Computed values

Calculations on melt-quenched amorphous WSiN (atomic ratio W:Si:N = 41:17:42) with r2SCAN meta-GGA (remark: a learned potential made the glass; this method failed its lab check) yield a total thermal conductivity κ_tot at 600 K of 3.61 W m⁻¹ K⁻¹.

Calculations on a-NiAuB (atomic ratio Ni:Au:B = 61:22:17) with r2SCAN meta-GGA (remark: a learned potential made the glass; the alloy has partly unmixed; this method failed its lab check) yield a total thermal conductivity κ_tot at 600 K of 17.2 W m⁻¹ K⁻¹.

Calculations on a-TaNi (atomic ratio Ta:Ni = 78:22) with r2SCAN meta-GGA (remark: a learned potential made the glass; some cells are partly ordered; this method failed its lab check) yield a total thermal conductivity κ_tot at 600 K of 10.3 W m⁻¹ K⁻¹.

With r2SCAN meta-GGA, we obtain for a-TiZr (remark: a learned potential made the glass; this method failed its lab check) a total thermal conductivity κ_tot at 600 K of 10.0 W m⁻¹ K⁻¹.

With r2SCAN meta-GGA, we obtain for a-CuY (atomic ratio Cu:Y = 57:43) (remark: a learned potential made the glass; this method failed its lab check) a total thermal conductivity κ_tot at 100 K of 1.97 W m⁻¹ K⁻¹, a total thermal conductivity κ_tot at 150 K of 2.78 W m⁻¹ K⁻¹, a total thermal conductivity κ_tot at 200 K of 3.55 W m⁻¹ K⁻¹, a total thermal conductivity κ_tot at 250 K of 4.32 W m⁻¹ K⁻¹, a total thermal conductivity κ_tot at 400 K of 6.62 W m⁻¹ K⁻¹ and a total thermal conductivity κ_tot at 500 K of 8.17 W m⁻¹ K⁻¹.

With r2SCAN meta-GGA, we obtain for a-ZrTiSi (atomic ratio Zr:Ti:Si = 50:19:31) (remark: a learned potential made the glass; this method failed its lab check) a total thermal conductivity κ_tot at 100 K of 1.60 W m⁻¹ K⁻¹, a total thermal conductivity κ_tot at 150 K of 2.26 W m⁻¹ K⁻¹, a total thermal conductivity κ_tot at 200 K of 2.88 W m⁻¹ K⁻¹, a total thermal conductivity κ_tot at 250 K of 3.49 W m⁻¹ K⁻¹, a total thermal conductivity κ_tot at 400 K of 5.33 W m⁻¹ K⁻¹ and a total thermal conductivity κ_tot at 500 K of 6.58 W m⁻¹ K⁻¹.

With r2SCAN meta-GGA, we obtain for a-WMoB (atomic ratio W:Mo:B = 59:31:10) (remark: a learned potential made the glass; some cells are partly ordered; this method failed its lab check) a total thermal conductivity κ_tot at 100 K of 2.22 W m⁻¹ K⁻¹, a total thermal conductivity κ_tot at 150 K of 3.16 W m⁻¹ K⁻¹, a total thermal conductivity κ_tot at 200 K of 4.06 W m⁻¹ K⁻¹, a total thermal conductivity κ_tot at 250 K of 4.97 W m⁻¹ K⁻¹, a total thermal conductivity κ_tot at 400 K of 7.73 W m⁻¹ K⁻¹ and a total thermal conductivity κ_tot at 500 K of 9.64 W m⁻¹ K⁻¹.